Calculated properties

Calculations on K2SrCo2F8 (No. 166) with DFT-r2SCAN (remark: another spin order may be lower) yield a magnetic moment per formula unit of 6.01 μB. With PBE+U, we obtain for RbCoW2O8 (No. 12) (remark: another spin order may be lower) a magnetic moment per formula unit of 4.00 μB. Calculations on Cu16MnFe8Si7Se32 (No. 5) with DFT-r2SCAN (remark: the magnetic order is undecided) yield a magnetic moment per formula unit of 0.00 μB. With DFT-PBE, we obtain for CaCl2-type VO2 (Pnnm) (remark: another spin order may be lower) a magnetic moment per formula unit of 1.00 μB. With DFT-r2SCAN, we obtain for LuHg2 (No. 139) a magnetic moment per formula unit of 0.00 μB. With DFT-r2SCAN, we obtain for Na2ZnSiSe4 (No. 121) a magnetic moment per formula unit of 0.00 μB. Calculations on TaMnNi14 (No. 123) with DFT-r2SCAN yield a magnetic moment per formula unit of 11.11 μB. Calculations on Ti2TaZn (P4/mmm) with DFT-r2SCAN yield a magnetic moment per formula unit of 1.43 μB. Calculations on Heusler TiCo2Ge with PBEsol+SOC yield a magnetic moment per formula unit of 1.98 μB. With DFT-r2SCAN, we obtain for FePS3 (C2/m) (remark: in its own antiferromagnetic order) a magnetic moment per formula unit of 0.00 μB. With DFT-r2SCAN, we obtain for Y2NbN3 (No. 194) a magnetic moment per formula unit of 0.00 μB. With HSE06+D3(BJ), we obtain for VTe2 (No. 186) (remark: another spin order may be lower) a magnetic moment per formula unit of 1.57 μB. With r2SCAN+rVV10, we obtain for ThTeSe2 (P21/m) a magnetic moment per formula unit of 0.00 μB. Calculations on Ru3Co3Cu2 (Pmm2) with DFT-PBEsol (remark: another spin order may be lower) yield a magnetic moment per formula unit of 4.53 μB. Calculations on AgGaAl4 (No. 63) with optB86b-vdW yield a magnetic moment per formula unit of 0.00 μB. Calculations on SmMoO4Br (No. 12) with r2SCAN+rVV10 (remark: 4f moments left out) yield a magnetic moment per formula unit of 0.00 μB. Calculations on WCo5 (No. 189) with DFT (LDA) yield a magnetic moment per formula unit of 3.29 μB. With r2SCAN+U, we obtain for CaV3O8 (C2/m) (remark: the magnetic order is undecided) a magnetic moment per formula unit of 1.00 μB. With r2SCAN+U+rVV10, we obtain for thortveitite-type Mn2P2O7 (C2/m) a magnetic moment per formula unit of 0.00 μB. With DFT-HSE06, we obtain for V2S2SeTe (No. 156) (remark: another spin order may be lower) a magnetic moment per formula unit of 2.12 μB. With DFT-HSE06, we obtain for TaW6Co (No. 123) (remark: another spin order may be lower) a magnetic moment per formula unit of 2.29 μB. Calculations on Nb3SbS6 (No. 187) with r2SCAN+rVV10 yield a magnetic moment per formula unit of 0.00 μB. Calculations on Tl2Pb2Zr2TaNbO12 (No. 6) with DFT-r2SCAN yield a magnetic moment per formula unit of 0.00 μB. Calculations on VZn3 (P63/mmc) with DFT-PBEsol yield a magnetic moment per formula unit of 0.00 μB. Calculations on Ba2(BO3)(NO3) (P21/m) with DFT-r2SCAN yield a magnetic moment per formula unit of 0.00 μB. With DFT-r2SCAN, we obtain for NaGdGe38Se8S32 (P-1) (remark: the magnetic order is undecided) a magnetic moment per formula unit of 7.00 μB. Calculations on KCuSe2 (No. 47) with r2SCAN+rVV10 yield a magnetic moment per formula unit of 0.00 μB. Calculations on BiCuInSe4 (No. 166) with r2SCAN+rVV10 yield a magnetic moment per formula unit of 0.00 μB. With HSE06+D3, we obtain for RbAgTe (No. 129) a magnetic moment per formula unit of 0.00 μB. Calculations on BiSbS2I2 (No. 26) with r2SCAN+rVV10 yield a magnetic moment per formula unit of 0.00 μB. With DFT-r2SCAN, we obtain for Mn2TaAl (No. 225) a magnetic moment per formula unit of 4.58 μB. Calculations on MgFe2O3 (Immm) with DFT (LDA) (remark: another spin order may be lower) yield a magnetic moment per formula unit of 8.00 μB.